crystal & space group & theory & result \\
\hline
lithium zinc chloride (LiZnCl₃) & Cmc2₁, #36 & DFT-LDA & volume of the unit cell (20 atoms) 379.7 Å³ \\
Rb2TaVO6 & C2/m & PBE+U & volume of the unit cell (Z = 4) 650.4 Å³; volume per atom 16.26 Å³ \\
quartz-type BPO4 & P3121 & r²SCAN & volume of the unit cell 172.6 Å³; number of atoms in the cell 18 \\
delta-WN & P-6m2 & GGA-PBE & volume of the unit cell 20.75 Å³; number of atoms in the cell 2; volume per atom 10.38 Å³ \\
zirconium silver oxide (ZrAg₅O₃) & P31m, #157 & HSE & volume of the unit cell (9 atoms) 141.9 Å³ \\
In5Ga3Sb4As4 & R3m & r²SCAN & volume of the unit cell (hexagonal axes) 1420 Å³; number of formula units Z 3 \\
niobium zirconium carbide (NbZr₃C₄) & Pmmm, #47 & GGA-PBEsol & volume of the unit cell 97.94 Å³; number of formula units Z 1; volume per atom 12.24 Å³ \\
hafnium tin sulfide (HfSnS₄) & P2/m, #10 & r2SCAN+rVV10 & volume of the unit cell 137.0 Å³; number of atoms in the cell 6 \\
TaPd2 & I4/mmm & HSE & volume of the unit cell (Z = 2) 94.27 Å³ \\
intermetallic PtAu₂ & P3̄m1, #164 & GGA-PBEsol & volume of the unit cell (3 atoms) 48.73 Å³ \\
L21 TiCo₂Mn & - & GGA-PBE & volume of the unit cell (16 atoms) 199.1 Å³ \\
MgZnSi₂O₆ & R3, #146 & rigid-ion Morse (force field) & volume of the unit cell (hexagonal axes) 274.9 Å³; number of atoms in the cell 30 \\
tin mercury selenide (SnHgSe₂) & Pmmn, #59 & optPBE-vdW & volume of the unit cell 237.3 Å³; number of atoms in the cell 8 \\
CuPdAu7 & P312 & GGA-PBEsol & volume of the unit cell 147.9 Å³; number of atoms in the cell 9 \\
Ti3Te4 & P63/m & r²SCAN & volume of the unit cell (14 atoms) 374.5 Å³ \\
Cd₅ZnS₂Te₄ & Cm, #8 & Stillinger-Weber (force field) & volume of the unit cell 713.5 Å³; number of formula units Z 2; volume per atom 29.73 Å³ \\